Calculations on ordered Sn$_{0.5}$Ge$_{0.5}$ [P3m1] with GFN1-xTB (tight binding) yield a cell volume V of 228.1 Å³, a number of atoms in the cell of 8 and a volume per atom of 28.52 Å³.
Calculations on the beryllium magnesium cadmium telluride BeMgCd$_{2}$Te$_{4}$ [P-42m] with SevenNet-l3i5 (machine-learned potential) yield a unit cell volume (Z = 1) of 259.0 Å³.